Simulation summary

When SrCuScSe3 [Cmcm] is calculated with r2SCAN, the electron DOS effective mass is 0.87 mₑ, the effective DOS Nc (T = 300 K) is 2e+19 cm⁻³, the splitting between the lowest and second-lowest conduction bands is 0.16 eV, the hole effective mass mh* is 0.63 mₑ, the m*_DOS,h is 0.76 mₑ and the valence-band effective DOS at 300 K is 1.7e+19 cm⁻³.
We ran r2SCAN+rVV10 on Ba3As2 (barium arsenide) [I-42d, #122] and found that its electron DOS effective mass is 0.43 mₑ, its effective DOS Nc (T = 300 K) is 7.2e+18 cm⁻³, its splitting between the lowest and second-lowest conduction bands is 0.41 eV, its hole effective mass mh* is 0.85 mₑ, its m*_DOS,h is 1.2 mₑ and its valence-band effective DOS at 300 K is 3.5e+19 cm⁻³.
We ran r2SCAN+U+rVV10 on CsLiMoBr6 [C2] and found that its electron DOS effective mass is 4.7 mₑ, its effective DOS Nc (T = 300 K) is 2.5e+20 cm⁻³, its energy separation to the next conduction band of the same spin is 2.01 eV, its energy of the opposite-spin conduction band minimum above the CBM is 1.45 eV, its hole effective mass mh* is 6.4 mₑ and its m*_DOS,h is 2.8 mₑ.
When LiGdAuIn [F-43m, #216] is calculated with r2SCAN, the electron DOS effective mass is 0.93 mₑ, the effective DOS Nc (T = 300 K) is 2.2e+19 cm⁻³, the energy separation to the next conduction band of the same spin is 0.00 eV, the hole effective mass mh* is 0.32 mₑ, the m*_DOS,h is 1.3 mₑ and the valence-band effective DOS at 300 K is 3.8e+19 cm⁻³.
We ran r2SCAN+rVV10 on LiTlRuBr6 [P312, #149] and found that its electron DOS effective mass is 13 mₑ, its effective DOS Nc (T = 300 K) is 1.2e+21 cm⁻³, its energy separation to the next conduction band of the same spin is 0.00 eV, its hole effective mass mh* is 8.5 mₑ, its m*_DOS,h is 7.2 mₑ and its valence-band effective DOS at 300 K is 4.8e+20 cm⁻³.
We ran r2SCAN on CuZn2(PO4)2 [P-1, #2] and found that its electron DOS effective mass is 20 mₑ, its effective DOS Nc (T = 300 K) is 2.3e+21 cm⁻³, its energy separation to the next conduction band of the same spin is 2.35 eV, its hole effective mass mh* is 4.6 mₑ, its m*_DOS,h is 4.3 mₑ and its valence-band effective DOS at 300 K is 2.3e+20 cm⁻³.
When Mg5CoO6 [C2/m] is calculated with r2SCAN+U, the electron DOS effective mass is 19 mₑ, the effective DOS Nc (T = 300 K) is 2.1e+21 cm⁻³, the energy separation to the next conduction band of the same spin is 1.22 eV, the hole effective mass mh* is 6.1 mₑ, the m*_DOS,h is 10 mₑ and the valence-band effective DOS at 300 K is 8e+20 cm⁻³.
We ran r2SCAN on Sr-åkermanite (strontium magnesium disilicate) and found that its electron DOS effective mass is 0.46 mₑ, its effective DOS Nc (T = 300 K) is 7.8e+18 cm⁻³, its splitting between the lowest and second-lowest conduction bands is 1.74 eV, its hole effective mass mh* is 4.3 mₑ, its m*_DOS,h is 8.3 mₑ and its valence-band effective DOS at 300 K is 6e+20 cm⁻³.
We ran r2SCAN on Ca3TeO6 (calcium orthotellurate) [R-3, #148] and found that its electron DOS effective mass is 0.61 mₑ, its effective DOS Nc (T = 300 K) is 1.2e+19 cm⁻³, its splitting between the lowest and second-lowest conduction bands is 0.81 eV, its hole effective mass mh* is 4.2 mₑ, its m*_DOS,h is 9.2 mₑ and its valence-band effective DOS at 300 K is 7e+20 cm⁻³.
When Ra2GdBiO6 [R-3, #148] is calculated with r2SCAN, the electron DOS effective mass is 0.66 mₑ, the effective DOS Nc (T = 300 K) is 1.4e+19 cm⁻³, the energy separation to the next conduction band of the same spin is 0.04 eV, the hole effective mass mh* is 0.98 mₑ, the m*_DOS,h is 3.0 mₑ and the valence-band effective DOS at 300 K is 1.3e+20 cm⁻³.
We ran r2SCAN on SrZnCr2O8 [R-3] and found that its electron DOS effective mass is 13 mₑ, its effective DOS Nc (T = 300 K) is 1.2e+21 cm⁻³, its splitting between the lowest and second-lowest conduction bands is 0.04 eV, its hole effective mass mh* is 4.2 mₑ, its m*_DOS,h is 13 mₑ and its valence-band effective DOS at 300 K is 1.1e+21 cm⁻³.
We ran r2SCAN on Ca2(CN2)F2 [P-3m1, #164] and found that its electron DOS effective mass is 0.70 mₑ, its effective DOS Nc (T = 300 K) is 1.5e+19 cm⁻³, its splitting between the lowest and second-lowest conduction bands is 1.35 eV, its hole effective mass mh* is 6.6 mₑ, its m*_DOS,h is 13 mₑ and its valence-band effective DOS at 300 K is 1.2e+21 cm⁻³.